Calculated properties

hybrid DFT (HSE06) gives monoclinic As4Fe2MoV in Pm a cell volume per atom of 15.6 Å³ per atom.